First-principles data

K$_{4}$TiMn$_{2}$As$_{4}$ (space group I$\bar{4}$2m, tetragonal) was studied in r2SCAN+rVV10, where its unit cell volume equals 590.0 Å³ and its number of formula units Z equals 2.